Computed values

* monoclinic Sc6AsP2Se3 (space group C2/m, monoclinic): r2SCAN convex hull distance ΔE_hull 10 meV/atom, atomization energy per atom 5.27 eV per atom, electronic DOS g(EF) 0.38 per eV per atom, Sommerfeld constant without mass enhancement 10.9 mJ/(mol K²), ρ 4.47 g/cm3
* rhombohedral TbTlS2 (space group R-3m, rhombohedral): r²SCAN+rVV10 50 K vibrational entropy 31.6 J/(mol K), 100 K vibrational entropy 69.2 J/(mol K), 200 K vibrational entropy 124.4 J/(mol K), 298 K vibrational entropy 161.2 J/(mol K), 600 K vibrational entropy 228.8 J/(mol K), 1000 K vibrational entropy 279.6 J/(mol K)
* SrCu3Mn4O12 (space group Im-3): r²SCAN+U heat capacity Cv at 50 K 28 J/(mol K), heat capacity Cv at 100 K 120 J/(mol K), heat capacity Cv at 200 K 286 J/(mol K), heat capacity Cv at 298 K 376 J/(mol K), heat capacity Cv at 600 K 462 J/(mol K), heat capacity Cv at 1000 K 484 J/(mol K)
* Cs3Er2I9 (space group P63/mmc): r²SCAN+rVV10 heat capacity Cv at 50 K 255 J/(mol K), heat capacity Cv at 100 K 316 J/(mol K), heat capacity Cv at 200 K 340 J/(mol K), heat capacity Cv at 298 K 344 J/(mol K), heat capacity Cv at 600 K 349 J/(mol K), heat capacity Cv at 1000 K 349 J/(mol K)
* orthorhombic Ce5P4S (space group Immm, orthorhombic): r2SCAN convex hull distance ΔE_hull 3 meV/atom, atomization energy per atom 5.55 eV per atom, electronic DOS g(EF) 0.52 per eV per atom, Sommerfeld constant without mass enhancement 12.2 mJ/(mol K²), ρ 5.48 g/cm3
* tetragonal Co3Fe (space group P4/nmm, tetragonal): r2SCAN convex hull distance ΔE_hull 6 meV/atom, atomization energy per atom 4.82 eV per atom, electronic DOS g(EF) 0.70 per eV per atom, Sommerfeld constant without mass enhancement 6.56 mJ/(mol K²), ρ 8.64 g/cm3
* orthorhombic ReY3O7 (space group C2221, orthorhombic): r²SCAN, quasi-harmonic to first order, at constant pressure, with the electrons' part, if any constant-pressure heat capacity Cp at 300 K computed with the r2SCAN functional 217 J/(mol K)
* orthorhombic CuCa2F6 (space group Cmce, orthorhombic): r2SCAN 50 K vibrational entropy 12.6 J/(mol K), 100 K vibrational entropy 52.2 J/(mol K), 200 K vibrational entropy 141.3 J/(mol K), 298 K vibrational entropy 213.3 J/(mol K), 600 K vibrational entropy 358.2 J/(mol K), 1000 K vibrational entropy 469.8 J/(mol K)
* tetragonal Ni4W (space group I4/m, tetragonal): PBEsol+DMFT electronic specific-heat coefficient γ 13.570 mJ/(mol K²)
* tetragonal VInCd2As4 (space group I-4, tetragonal), +0.75% biaxial strain in the (001) plane: PBEsol+DMFT electronic specific-heat coefficient γ 1.392 mJ/(mol K²)
* trigonal BaK2O2 (space group P-3m1, trigonal): r²SCAN, harmonic upper edge divided by lower edge of the lowest-frequency gap in the r2SCAN phonon spectrum (set to 1 without a gap) 1, E_ZPE (r2SCAN) 31.1 meV/atom, vibrational entropy S_vib at 298 K (r2SCAN) 177.5 J/(mol K)
* cubic Bi3Pt (space group Im-3, cubic): r²SCAN+rVV10 convex hull distance ΔE_hull 56 meV/atom, atomization energy per atom 3.59 eV per atom, electronic DOS g(EF) 0.54 per eV per atom, Sommerfeld constant without mass enhancement 5.08 mJ/(mol K²), ρ 11.41 g/cm3, E_form (SOC) -0.071 eV per atom